{"compound": "intermetallic CuAl", "space_group": "Pmmn", "method": "DFT-PBEsol", "unit cell volume [Å³]": 52.71, "number of atoms in the cell": 4}
{"compound": "InTeSe", "space_group": "P2_1/c", "method": "r²SCAN+rVV10", "unit cell volume [Å³]": 367.9, "number of atoms in the cell": 12}
{"compound": "Ga16AsN15", "space_group": "Im-3m", "method": "r²SCANh", "unit cell volume [Å³]": 630.4, "number of atoms in the cell": 64}
{"compound": "BaRhAgH6 (barium rhodium silver hydride)", "space_group": "F-43m", "method": "DFT (r2SCAN)", "unit cell volume (Z = 4) [Å³]": 434.2, "volume per atom [Å³]": 12.06}